Within DFT (r2SCAN), Li on ZnO(0001) is found to have an interfacial energy γ of -6.88 J/m².
Within DFT (r2SCAN), Bi on AlGaSb2(110) is found to have an interfacial energy γ of 0.63 J/m².
Within DFT (r2SCAN), the La/BAs(110) contact is found to have an interfacial energy γ of -2.73 J/m².
the PtGa₂/GaP(110) contact was studied in DFT (r2SCAN), where its interfacial energy γ equals 1.00 J/m².